Simulation summary

Q: What does HSE06 give for LuZn3N3 in P6_3/mmc?
A: The theoretical lowest direct bandgap is 1.66 eV, the density ρ is 8.11 g/cm³ and the ΔE vs. competing phases is 13 meV atom⁻¹.

Task: estimate the r2SCAN result for Na2BeF4 in Fd-3m.
Answer: formation energy per atom -3.19 eV/atom

Q: What does r2SCAN give for Ni4CoO4(PO4) in I-4m2?
A: The density ρ is 5.56 g/cm³ and the cohesion energy is 5.00 eV/atom.

Task: estimate the GLLB-SC result for zinc-blende ZnS in F-43m (at 12 GPa).
Answer: hole effective mass mh* harmonically averaged over directions 0.401 m0
When ZnS (zincblende, F-43m) at ambient pressure is measured, the hole mass is 0.59 m_e (300 K).

Q: What does PW91 give for SrSi2 in I41/amd (on the lattice of LaSi2)?
A: The theoretical VBM–CBM gap is 0.00 eV.
When unstrained SrSi2 (SrSi2 type, P4332) is measured, the band gap is 0.04 eV (thermal gap from carrier density at 180-300 K, Hall carrier density).

Task: estimate the PBEsol result for ScAl2N3 in P-3m1.
Answer: C33 560.3 GPa, C44 159.1 GPa, isotropic Poisson ratio (VRH) 0.205, longitudinal wave velocity of the polycrystalline aggregate 10.63 km/s, transverse acoustic velocity vT in polycrystalline form 6.478 km/s and Debye temperature derived from elastic moduli 1014 K

Q: What does r2SCAN+rVV10 with independent particles and G0W0's gap give for NaNbTe2 in P-6m2 (remark: on G0W0's gap)?
A: The theoretical maximum solar cell efficiency for a film 500 nm thick is 14.5 % and the abs. coeff. (1064 nm) is 2.84 per μm.

Q: What does r2SCAN+rVV10 give for Rb2Pb2S3 in I2_13?
A: The magnetic moment per atom is 0.00 μ_B/atom.

Q: What does a learned potential, on a structure that the potential relaxed and DFT didn't give for Ba3GeTeF5 in P-3m1?
A: The V_MLIP (MLIP-relaxed geometry, not DFT-relaxed) is 23.10 Å³/atom, the energy of formation ΔEf from a machine-learned interatomic potential at the geometry optimized with that potential rather than DFT is -3.281 eV/atom and the MLIP energy above competing phases (MLIP-relaxed structure, no DFT relaxation) is 93 meV atom⁻¹.

Task: estimate the PBEsol result for AgMo3 in P4/mmm.
Answer: density ρ 10.44 g/cm³, average nearest-neighbor distance 2.709 Å, lattice parameter along the a axis 3.264 Å, unit-cell edge length c 5.908 Å and mean Ag-site bond distance (CN = 8) 2.808 Å

Q: What does PBEsol give for RhGa3 in Pm-3m?
A: The lowest ω_opt(Γ) (< 0 if imaginary) is 26.03 cm-1.

Q: What does PBEsol+DMFT at 600 K, paramagnetic give for Tl2FeSe2 in C2/m (double counting: following, kelvin: 600)?
A: The gap in the paramagnetic DMFT spectral function is 0.0 eV, the largest long-time local moment (z component, paramagnetic DMFT) is 3.7 μB and the largest instantaneous local magnetic moment along one axis from DMFT is 3.77 μB.

Q: What does r2SCAN+rVV10 give for La6ZnIn in P4/mmm?
A: The formation energy per atom is -0.23 eV/atom.

Task: estimate the r2SCAN result for PaO2H in Fm-3m.
Answer: atomic volume 9.9 Å³/atom

Task: estimate the r2SCAN result for Li3MnFe4O8 in P1.
Answer: magnetic moment per atom 0.00 μ_B/atom

Task: estimate the RPBE result for B2 CoGa in Pm-3m (in the unit cell of CoAl) (remark: without LO-TO splitting).
Answer: highest Γ-point phonon frequency 240 cm-1

Task: estimate the r2SCAN+rVV10 result for Tl2NiSe2 in Pbam.
Answer: magnetic moment per atom 0.00 μ_B/atom

Q: What does r2SCAN give for Sc4O4(OH)3F in Cm?
A: The atomic volume is 10.1 Å³/atom.

Task: estimate the LDA result for AlB2-type MgB2 (at 5 GPa).
Answer: ab-plane ρ × λ 8.012 10⁻¹⁶ Ω m² and ρ0λ along c 9.934 10⁻¹⁶ Ω m²

Task: estimate the HSE06@PBE result for a 2D slab of MoWSe4.
Answer: electron affinity 3.27 eV

Task: estimate the PET-MAD-S 1.6 (machine-learned potential) result for MgSnGe2N4 in Cm (remark: without LO-TO splitting).
Answer: highest Γ-point phonon frequency 857 cm-1

Q: What does r2SCAN give for CaLaAl2Si2 in P-6m2?
A: The formation energy per atom is -0.57 eV/atom.

Task: estimate the DD-r2SCANH with spin-orbit coupling result for TlSbF6 in R-3.
Answer: minimum direct energy gap less the fundamental gap with the dielectric-dependent hybrid DD-r²SCANH 0.23 eV

Q: What does r2SCAN give for TaNCl in P21/m?
A: The formation energy per atom is -1.39 eV/atom.